DFT results

formula; symmetry; method; result
rock-salt lithium fluoride; -; r²SCAN; "one-dimensional rms displacement of Li atoms at 298 K 0.107 Å; one-dimensional rms displacement of F atoms at 298 K 0.087 Å"
Sr2CuF6; Cmce; r²SCAN; "one-dimensional rms displacement of Sr atoms at 298 K 0.087 Å; one-dimensional rms displacement of Cu atoms at 298 K 0.095 Å; one-dimensional rms displacement of F atoms at 298 K 0.131 Å"
BaAgB9O15; R3c; r²SCAN; "one-dimensional rms displacement of Ag atoms at 298 K 0.159 Å; one-dimensional rms displacement of Ba atoms at 298 K 0.114 Å; one-dimensional rms displacement of B atoms at 298 K 0.102 Å; one-dimensional rms displacement of O atoms at 298 K 0.119 Å"
Ba2AgSb; Fm-3m; r2SCAN+rVV10; "one-dimensional rms displacement of Ba atoms at 298 K 0.126 Å; one-dimensional rms displacement of Ag atoms at 298 K 0.176 Å; one-dimensional rms displacement of Sb atoms at 298 K 0.117 Å"